Simulation summary

When MoPtNiAl3 [Amm2] is calculated with PBEsol, the volume of the conventional unit cell is 164.6 Å³ and the number of atoms in the cell is 12.
We ran LDA on TiNbB2 [P4/mmm] and found that its volume of the conventional unit cell (4 atoms) is 45.80 Å³.
When Na8Au2Te5Br2Cl28 [P-1] is calculated with r2SCAN+rVV10, the volume of the conventional unit cell (Z = 1) is 1208 Å³.
We ran PBEsol on Sr2CoAuN [P4/mmm] and found that its volume of the conventional unit cell (5 atoms) is 99.76 Å³.
When PdSnF8 [C2/m] is calculated with rev-vdW-DF2, the volume of the conventional unit cell (Z = 2) is 265.2 Å³ and the volume per atom is 13.26 Å³.
We ran PET-OMat-S (machine-learned potential) on Cd4HgTe5 [Imm2] and found that its volume of the conventional unit cell is 729.9 Å³ and its number of formula units Z is 2.
When GeIn4STe6 [P-3m1] is calculated with r2SCAN+rVV10, the volume of the conventional unit cell (Z = 1) is 352.8 Å³.
We ran r2SCAN on Rh4NiSi2 [R-3m] and found that its volume of the conventional unit cell (hexagonal axes) is 278.2 Å³ and its number of atoms in the cell is 21.
We ran PBE+D3(BJ) on GeSiBi2Cl2 [Pmm2] and found that its volume of the conventional unit cell is 181.5 Å³, its number of formula units Z is 1 and its volume per atom is 30.25 Å³.
When YZrGe4 [Amm2] is calculated with r2SCAN, the volume of the conventional unit cell (Z = 2) is 237.2 Å³.
We ran PBEsol on Y7Ir2Te2 [Imm2] and found that its volume of the conventional unit cell is 567.5 Å³ and its number of atoms in the cell is 22.
We ran r2SCAN on Mn2Pt [I41/amd] and found that its volume of the conventional unit cell (24 atoms) is 351.1 Å³ and its volume per atom is 14.63 Å³.
When NiZnSb [F-43m] is calculated with PET-MAD-S 1.6 (machine-learned potential), the volume of the conventional unit cell is 203.8 Å³ and the number of formula units Z is 4.
When PdPtCl4 [Pc] is calculated with MACE-MPA-0+D3(BJ) (machine-learned potential), the volume of the conventional unit cell is 270.8 Å³ and the number of atoms in the cell is 12.
We ran r2SCAN on BaSrSmSbO6 [F-43m] and found that its volume of the conventional unit cell (40 atoms) is 612.0 Å³ and its volume per atom is 15.30 Å³.
When Ag2AuGaF6 [C2/m] is calculated with LDA, the volume of the conventional unit cell is 256.0 Å³ and the number of atoms in the cell is 20.
We ran PET-OMat-S (machine-learned potential) on Ti2TaNbSi8 [C222] and found that its volume of the conventional unit cell (24 atoms) is 347.4 Å³.
We ran PBE+D3 on Ni3Ti-type ZrPd3 and found that its volume of the conventional unit cell (Z = 4) is 251.8 Å³ and its volume per atom is 15.74 Å³.
When Gd3GaO6 [Cm] is calculated with r2SCAN, the volume of the conventional unit cell is 300.4 Å³, the number of formula units Z is 2 and the volume per atom is 15.02 Å³.
When ScTa3Ag4 [I4mm] is calculated with PBEsol, the volume of the conventional unit cell is 279.8 Å³ and the number of atoms in the cell is 16.
When VNbO4 [Cmmm] is calculated with PBEsol, the volume of the conventional unit cell (12 atoms) is 129.3 Å³.
We ran r2SCAN on Ba2Sc8Pd6CuSb8S2 [P-4m2] and found that its volume of the conventional unit cell (27 atoms) is 625.0 Å³.
When PdCuAsO [P4/nmm] is calculated with HSE06, the volume of the conventional unit cell (8 atoms) is 136.5 Å³ and the volume per atom is 17.07 Å³.
When Ni3Sn4 [C2/m] is calculated with PBE, the volume of the conventional unit cell (Z = 2) is 255.4 Å³.